Computed values

monoclinic C5H5AlBr3N (P21/c) was studied in r2SCAN+rVV10, where its energy of formation equals -0.4 eV per atom.